Calculated properties

AgMg2BO4 (I-42m) was studied in r²SCAN, where its conventional cell volume equals 167.4 Å³ and its number of formula units Z equals 2.
Within r2SCAN+U, NiSbO4 (I4_1md) is found to have a unit cell volume (24 atoms) of 254.9 Å³ and a volume per atom of 10.62 Å³.
Within HISS, TiNb2Si2C5 (R3m) is found to have a volume of the unit cell (hexagonal axes, 30 atoms) of 367.1 Å³.
Within GGA-PBEsol, the titanium telluride TiTe4 (P4/mcc) is found to have a cell volume (10 atoms) of 276.8 Å³.
Within r²SCAN, KAu3Sn2 (C2/m) is found to have a volume of the conventional unit cell (24 atoms) of 643.4 Å³ and a volume per atom of 26.81 Å³.
Within r²SCAN, Hf3TiSi4O16 (P-4m2) is found to have a unit cell volume (24 atoms) of 252.7 Å³.
the Co-Ni compound Co5Ni3 (Cmmm) was studied in GGA-PBEsol, where its unit cell volume equals 165.7 Å³ and its number of formula units Z equals 2.
Within GGA-PBE, NiAs-type PtSb is found to have a unit cell volume (4 atoms) of 85.63 Å³.
the cobalt copper silicide CoCuSi2 (Pmn2_1) was studied in GGA-PBE, where its unit cell volume (8 atoms) equals 100.1 Å³.
the hafnium manganese arsenide Hf2MnAs2 (Cm) was studied in GGA-PBEsol, where its unit-cell volume equals 342.1 Å³ and its number of atoms in the cell equals 20.
Within HSE, TlGaO3 (P63/mmc) is found to have a unit cell volume of 121.7 Å³ and a number of atoms in the cell of 10.
the calcium cadmium oxide Ca3CdO4 (Pmmm) was studied in vdW-DF2, where its volume of the conventional unit cell (8 atoms) equals 116.6 Å³ and its volume per atom equals 14.57 Å³.
Within r²SCAN, FeSbO4 (iron(III) antimonate) (P2/c) is found to have a volume of the unit cell of 130.9 Å³ and a number of atoms in the cell of 12.
Within PET-MAD-S 1.6+D3(BJ) (machine-learned potential), layered LiRhO2 (R-3m) is found to have a volume of the unit cell (hexagonal axes, Z = 3) of 109.9 Å³.
the francium tungsten chloride FrWCl7 (P1) was studied in r²SCAN, where its cell volume (18 atoms) equals 611.5 Å³.
the hafnium zirconium tin oxide HfZr3Sn4O12 (P1) was studied in HSEsol, where its unit cell volume (20 atoms) equals 273.6 Å³.
Within N12, Cd4ZnSTe4 (R3m) is found to have a unit cell volume (hexagonal axes, 30 atoms) of 938.1 Å³.
Sc3NbO (Pm-3m) was studied in LDA, where its unit cell volume equals 81.12 Å³ and its number of formula units Z equals 1.
D023-ZrGa3 (I4/mmm) was studied in r²SCAN, where its volume of the conventional unit cell equals 272.6 Å³ and its number of formula units Z equals 4.
rock-salt cadmium selenide was studied in r²SCAN, where its cell volume (8 atoms) equals 183.8 Å³.
the La-Rh-Ga compound La2RhGa (P4/mmm) was studied in PET-OMat-S (machine-learned potential), where its unit-cell volume (Z = 1) equals 100.4 Å³.
Within PET-OMat-S (machine-learned potential), Sn5Si3Ge2 (R3m) is found to have a unit cell volume (hexagonal axes) of 863.6 Å³ and a number of formula units Z of 3.
Within EAM (force field), the Fe-Co-Pt-Ni compound Fe4CoPtNi4 (Pm) is found to have a volume of the unit cell of 113.9 Å³ and a number of atoms in the cell of 10.
Within GGA-PBEsol, the Ta-Ag compound TaAg8 (I4/mmm) is found to have a unit-cell volume of 303.9 Å³, a number of atoms in the cell of 18 and a volume per atom of 16.88 Å³.